formula; space group; method; result
tetragonal Co₂YB₂; I4/mmm, #139; r2SCAN meta-GGA; "Vzz(Y) -9.69 ×10²¹ V/m²; electric field gradient asymmetry η at the yttrium nucleus 0.00; Vzz(Co) 1.31 ×10²¹ V/m²; electric field gradient asymmetry η at the cobalt nucleus 0.00; size of the Co NMR quadrupolar coupling CQ 13.3 MHz; Co NQR frequency ν_NQR (highest line) 2.86 MHz"
monoclinic PuTlRbCl₆; Cc, #9; r²SCAN+U; "Vzz(Rb) 0.90 ×10²¹ V/m²; electric field gradient asymmetry η at the rubidium nucleus 0.25; size of the Rb NMR quadrupolar coupling CQ 2.91 MHz; Rb NQR frequency ν_NQR (highest line) 1.47 MHz; Vzz(Tl) 1.80 ×10²¹ V/m²; electric field gradient asymmetry η at the thallium nucleus 0.29"
rhombohedral Sn₂GaRh₄Y; R-3m, #166; r2SCAN meta-GGA; "Vzz(Y) -4.87 ×10²¹ V/m²; electric field gradient asymmetry η at the yttrium nucleus 0.00; Vzz(Ga) -7.35 ×10²¹ V/m²; electric field gradient asymmetry η at the gallium nucleus 0.00; size of the Ga NMR quadrupolar coupling CQ 30.4 MHz; Ga NQR frequency ν_NQR (highest line) 15.2 MHz"
MnNi3Pt12; P4/mmm; r2SCAN meta-GGA; "Vzz(Mn) -0.07 ×10²¹ V/m²; electric field gradient asymmetry η at the manganese nucleus 0.00; size of the Mn NMR quadrupolar coupling CQ 0.548 MHz; Mn NQR frequency ν_NQR (highest line) 0.165 MHz"
tetragonal InK₂Cl₄F; P4/mmm, #123; r²SCAN+rVV10; "Vzz(K) -0.40 ×10²¹ V/m²; electric field gradient asymmetry η at the potassium nucleus 0.95; size of the K NMR quadrupolar coupling CQ 0.590 MHz; K NQR frequency ν_NQR (highest line) 0.336 MHz; Vzz(In) 5.50 ×10²¹ V/m²; electric field gradient asymmetry η at the indium nucleus 0.00"
tetragonal PdTi₂ZrN; P4/mmm, #123; r2SCAN meta-GGA; "Vzz(Zr) -11.0 ×10²¹ V/m²; electric field gradient asymmetry η at the zirconium nucleus 0.00; size of the Zr NMR quadrupolar coupling CQ 46.8 MHz; Zr NQR frequency ν_NQR (highest line) 14.0 MHz; Vzz(Ti) -9.25 ×10²¹ V/m²; electric field gradient asymmetry η at the titanium nucleus 0.07"
WSiO5; C2/c; r2SCAN meta-GGA; "Vzz(W) -10.4 ×10²¹ V/m²; electric field gradient asymmetry η at the tungsten nucleus 0.91; Vzz(Si) 1.36 ×10²¹ V/m²; electric field gradient asymmetry η at the silicon nucleus 0.73"
La3Bi2S; P-3m1; r²SCAN+rVV10; "Vzz(Bi) 2.69 ×10²¹ V/m²; electric field gradient asymmetry η at the bismuth nucleus 0.00; size of the Bi NMR quadrupolar coupling CQ 27.4 MHz; Bi NQR frequency ν_NQR (highest line) 4.57 MHz; Vzz(S) -1.63 ×10²¹ V/m²; electric field gradient asymmetry η at the sulfur nucleus 0.00"